DFT results

KF2 in P4/mmm by DFT-PBE → cell volume V 110.9 Å³, number of atoms in the cell 6, volume per atom 18.49 Å³
B3AlP4 in P3m1 by PET-OMAD-S (machine-learned potential) → unit cell volume 107.1 Å³, number of formula units Z 1
trigonal Lu₃Sb₂S in P3̄m1, #164 by DFT-HSE06 → conventional cell volume 151.2 Å³, number of atoms in the cell 6
hexagonal AlCu in P6̄m2, #187 by DFT-r2SCAN → unit cell volume 26.47 Å³, number of atoms in the cell 2, volume per atom 13.23 Å³
NaAuO2 in Cmcm by PET-OMat-S (machine-learned potential) (remark: doubtful: it relaxed to a cell whose proportions differ from the given one's by over 8%) → unit cell volume (Z = 4) 256.5 Å³, volume per atom 16.03 Å³
orthorhombic Hg₃Ag in Cmcm, #63 by revTPSS → conventional cell volume (16 atoms) 336.2 Å³, volume per atom 21.01 Å³
fluorite-type SnO₂ by SevenNet-0 (machine-learned potential) → unit cell volume 136.3 Å³, number of atoms in the cell 12
hexagonal TiIn₂MgN₄ in P6̄m2, #187 by DFT-PBEsol → unit cell volume (8 atoms) 105.5 Å³